First-principles data

- IrCuAl2 (Cmme): DFT-PBEsol (remark: doubtful) total EPC strength λ 0.227, 300 K electron mean free path 50.84 nm
- ScSi (Pnma), on the lattice of TiSi: DFT-r2SCAN total EPC strength λ 0.253, 300 K electron mean free path 9.604 nm